DFT results

crystal; symmetry; case; method; result
CoTe2; C2/m; (100) facet, 9.6 Å film; PBEsol+DMFT; electronic heat capacity coefficient γ 6.990 mJ/(mol K²)
Y2Ta4Al3N3; C2/c; -; DFT (r2SCAN); "energy above hull 134 meV/atom; cohesive energy 6.38 eV/atom; states at Fermi level 0.43 per eV per atom; unenhanced Sommerfeld coefficient 12.1 mJ/(mol K²); density 9.23 g/cm³; formation energy with spin-orbit coupling -0.943 eV/atom"
La4Fe; Fdd2; -; DFT (r2SCAN); "energy above hull 147 meV/atom; cohesive energy 3.93 eV/atom; states at Fermi level 0.90 per eV per atom; unenhanced Sommerfeld coefficient 10.65 mJ/(mol K²); density 5.88 g/cm³"
TiNbCu2Sn4; P4mm; -; DFT (r2SCAN); "energy above hull 71 meV/atom; cohesive energy 4.06 eV/atom; states at Fermi level 0.30 per eV per atom; unenhanced Sommerfeld coefficient 5.68 mJ/(mol K²); density 8.26 g/cm³; formation energy with spin-orbit coupling -0.066 eV/atom"
Hf2TiNi2Pd2As4; Pm; -; DFT (r2SCAN); "energy above hull 37 meV/atom; cohesive energy 4.99 eV/atom; states at Fermi level 0.18 per eV per atom; unenhanced Sommerfeld coefficient 4.5 mJ/(mol K²); density 9.53 g/cm³; formation energy with spin-orbit coupling -0.773 eV/atom"
BaCaMg2In4; R-3m; -; DFT (r2SCAN); "energy above hull 83 meV/atom; cohesive energy 2.55 eV/atom; states at Fermi level 0.28 per eV per atom; unenhanced Sommerfeld coefficient 5.36 mJ/(mol K²); density 4.82 g/cm³"
MgCdZn2S4; I-42m; -; DFT (r2SCAN); "isochoric heat capacity (50 K) 49.6 J/(mol K); isochoric heat capacity (100 K) 103.2 J/(mol K); isochoric heat capacity (200 K) 160.8 J/(mol K); isochoric heat capacity (298 K) 180.0 J/(mol K); isochoric heat capacity (600 K) 194.4 J/(mol K); isochoric heat capacity (1000 K) 197.6 J/(mol K)"
TaNi2Te2S; P2_1/m; -; r²SCAN+rVV10; "energy above hull 50 meV/atom; cohesive energy 4.88 eV/atom; states at Fermi level 0.51 per eV per atom; unenhanced Sommerfeld coefficient 7.20 mJ/(mol K²); density 7.66 g/cm³; formation energy with spin-orbit coupling -0.503 eV/atom"
Ti3Se; Cmcm; -; DFT (r2SCAN); "energy above hull 3 meV/atom; cohesive energy 4.85 eV/atom; states at Fermi level 0.66 per eV per atom; unenhanced Sommerfeld coefficient 6.24 mJ/(mol K²); density 5.67 g/cm³"
Ti6MoIr5; Cmmm; -; DFT (r2SCAN); "energy above hull 23 meV/atom; cohesive energy 6.65 eV/atom; states at Fermi level 0.63 per eV per atom; unenhanced Sommerfeld coefficient 17.8 mJ/(mol K²); density 12.48 g/cm³; formation energy with spin-orbit coupling -0.867 eV/atom"
HfRh2Ga; I4/mmm; -; PBEsol+DMFT; electronic heat capacity coefficient γ 2.508 mJ/(mol K²)
Cu3(SeO3)2F2; C2/m; -; r²SCAN+rVV10; "vibrational entropy (50 K) 43 J/(mol K); vibrational entropy (100 K) 113 J/(mol K); vibrational entropy (200 K) 234 J/(mol K); vibrational entropy (298 K) 328 J/(mol K); vibrational entropy (600 K) 524 J/(mol K); vibrational entropy (1000 K) 681 J/(mol K)"